DFT results

Q: What does r²SCAN give for VAsO4 (Pnna)?
A: The electron effective mass is 2.60 mₑ.

Task: estimate the r²SCAN result for Ga3Co8Fe4Si (R-3m).
Answer: Ga 4p electron count per atom (filled states) 2.8, Ga 4p-band center vs. EF (occupied states) -4.08 eV, Si 3p electron count per atom (filled states) 3.2 and Si 3p-band center vs. EF (occupied states) -4.81 eV

Q: What does r2SCAN + SOC give for Ti5Mn4Ga (P4/mmm)?
A: The spin-only saturation magnetization μ₀M_s is 0.19 T.

Task: estimate the r2SCAN+rVV10 result for C5H14Cl2N2O3Pt (P-1).
Answer: dNN(H–Cl) 2.16 Å and dNN(Pt–Cl) 2.30 Å